First-principles data

Formula, Symmetry, Theory, Remark, Result
AgMg4(AsO4)3, "I-42d, No. 122", DFT (r2SCAN), -, electron effective mass in the ab plane 0.39 mₑ; electron mass parallel to the c-axis 0.43 mₑ
Ni2In/AlN(0001) Schottky junction, -, r²SCAN with HSE06 band edges, this method failed its lab check, Schottky barrier to the conduction band 2.54 eV; Schottky barrier to the valence band 3.07 eV